Calculated properties

Task: estimate the r2SCAN+rVV10 result for Al₀.₆₈Lu₀.₃₂O₁.₅ glass (remark: a learned potential made the glass; this method failed its lab check; its conductivities tend to be low).
Answer: κAF at room temperature 0.921 W/m·K and α(300 K) 0.379 mm²/s

Q: What does r2SCAN+rVV10 give for Sb₂₃Se₁₀Te₆₇ glass (remark: a learned potential made the glass; this method failed its lab check; its conductivities tend to be low)?
A: The κAF at room temperature is 0.158 W/m·K and the α(300 K) is 0.136 mm²/s.

Task: estimate the r2SCAN+rVV10 result for amorphous Ge45As17Se38 (remark: a learned potential made the glass; this method failed its lab check; its conductivities tend to be low).
Answer: κAF at room temperature 0.208 W/m·K and α(300 K) 0.138 mm²/s

Q: What does r2SCAN+rVV10 give for amorphous Pb50Ta50 oxide (remark: a learned potential made the glass; this method failed its lab check; its conductivities tend to be low)?
A: The κAF at room temperature is 0.438 W/m·K and the α(300 K) is 0.223 mm²/s.

Q: What does r2SCAN+rVV10 give for Si₀.₆₁La₀.₃₉OxNy glass (N/(N+O) = 0.2) (remark: a learned potential made the glass; this method failed its lab check; its conductivities tend to be low)?
A: The κAF at room temperature is 0.657 W/m·K and the α(300 K) is 0.331 mm²/s.

Q: What does r2SCAN+rVV10 give for amorphous Si67Ba33 oxide (remark: a learned potential made the glass; this method failed its lab check; its conductivities tend to be low)?
A: The κAF at room temperature is 0.546 W/m·K and the α(300 K) is 0.304 mm²/s.

Task: estimate the r2SCAN+rVV10 result for Si₀.₆Ca₀.₄O₁.₆ glass (remark: a learned potential made the glass; this method failed its lab check; its conductivities tend to be low).
Answer: κAF at room temperature 0.826 W/m·K and α(300 K) 0.411 mm²/s

Task: estimate the r2SCAN+rVV10 result for amorphous Zr60Ta23Ge17 oxide (remark: a learned potential made the glass; this method failed its lab check; its conductivities tend to be low).
Answer: κAF at room temperature 0.867 W/m·K and α(300 K) 0.362 mm²/s

Q: What does r2SCAN+rVV10 give for amorphous Si66Ca34 oxynitride with 59% N (remark: a learned potential made the glass; this method failed its lab check; its conductivities tend to be low)?
A: The κAF at room temperature is 0.960 W/m·K and the α(300 K) is 0.469 mm²/s.

Task: estimate the r2SCAN+rVV10 result for amorphous Hf60Y30Al10 oxynitride with 50% N (remark: a learned potential made the glass; this method failed its lab check; its conductivities tend to be low).
Answer: κAF at room temperature 0.774 W/m·K and α(300 K) 0.332 mm²/s

Task: estimate the r2SCAN+rVV10 result for Se₆₂Si₃₈ glass (remark: a learned potential made the glass; this method failed its lab check; its conductivities tend to be low).
Answer: κAF at room temperature 0.174 W/m·K and α(300 K) 0.148 mm²/s

Q: What does r2SCAN+rVV10 give for amorphous N55Si45 at 3.076 g/cm³ (remark: a learned potential made the glass; this method failed its lab check; its conductivities tend to be low)?
A: The κAF at room temperature is 1.49 W/m·K and the α(300 K) is 0.704 mm²/s.